At the linear response in PBEsol level, Sc3CoAl3Ge2 (scandium cobalt aluminum germanide) [P-62m, No. 189] shows an electron-phonon coupling constant λ of 0.21. At the DD-r²SCANH with spin-orbit coupling level, BaZnF4 [Cmc21] shows an excess of the smallest direct bandgap over the fundamental bandgap at the DD-r2SCANH level of 0.02 eV. According to r²SCAN, NaAgTe (sodium silver telluride) [P63/mmc, No. 194] has a calculated energy band gap of 0.8 eV. According to r²SCAN+rVV10, NaCl-type CsI has a magnetic moment per atom of 0.0 μ_B/atom. According to GGA-PBEsol, α-AlF3 [R-3c, No. 167] (+3% (0001) biaxial strain) has a strain perpendicular to the (0001) plane of -0.867 %. According to r²SCAN+rVV10, ZrSc2As2Se2 [C2/m, No. 12] has a volumetric mass density of 4.96 g/cm3, a formation energy ΔEcp relative to the most competing phases of 131 meV per atom, a cohesive energy Ec of 5.22 eV atom⁻¹ and a N(EF) of 0.05 per eV per atom. According to r²SCAN, YAlO3 (yttrium aluminum oxide) [Pnma, No. 62] has a formation energy per atom of -3.6 eV atom⁻¹. In the lab, it shows a formation enthalpy of -1813.4 kJ/mol (perovskite, 298 K). At the r²SCAN level, Cs10Cu9Cl20 (cesium copper chloride) [P-1, No. 2] shows a volumetric mass density of 3.26 g/cm3, a formation energy ΔEcp relative to the most competing phases of 23 meV per atom and a cohesive energy Ec of 3.22 eV atom⁻¹. According to SevenNet-l3i5 (machine-learned potential), Cs2TaNbO6 (cesium tantalum niobium oxide) [P4/mmm, No. 123] has a minimum optical phonon frequency ω_min at the Γ point (imaginary modes negative) of -304.0 cm⁻¹. According to GGA-PBEsol, α-Sn has a lattice parameter along the a axis of 6.540 Å, a volumetric mass density of 5.639 g/cm3, a mean NN distance of 2.832 Å, a minimum first-shell distance around Sn of 2.832 Å and a longest Sn–neighbour distance in the first coordination sphere of 2.832 Å. Experiment gives it a = 6.491 Å (cubic (FCC lattice)) and a density of 5.7 g/cm³ (less dense allotrope). According to r²SCAN+rVV10, MgAl2Se4 (magnesium aluminum selenide) [R-3m, No. 166] has a dimensionless Fröhlich parameter α (electrons) of 0.57, a binding energy of the large electron polaron of 22.9 meV, a mean LO-phonon energy ELO of 40 meV and a total (electronic + ionic) dielectric constant used for polaron modeling of 8.2. According to r²SCAN, KNaLi2O2 [P4/nmm] has a volumetric mass density of 2.57 g/cm3 and a cohesive energy Ec of 3.36 eV atom⁻¹. At the PET-MAD-S 1.6 (machine-learned potential) level, NbTiSi2 (niobium titanium silicide) [P-6m2, No. 187] shows a minimum optical phonon frequency ω_min at the Γ point (imaginary modes negative) of 161.1 cm⁻¹. According to GGA-PBE, YNbO4 (yttrium niobium oxide) [P2/c, No. 13] (remark: doubtful: it includes the strain energy of another functional's geometry) has a formation energy per atom of -3.2 eV atom⁻¹. At the r²SCAN level, LiRu2Si (lithium ruthenium silicide) [Fm-3m, No. 225] shows a volumetric mass density of 8.23 g/cm3, a cohesive energy Ec of 5.05 eV atom⁻¹ and a N(EF) of 0.89 per eV per atom. According to r²SCAN, VTaC2 (vanadium tantalum carbide) [P-6m2, No. 187] has a minimum optical phonon frequency ω_min at the Γ point (imaginary modes negative) of 252.2 cm⁻¹.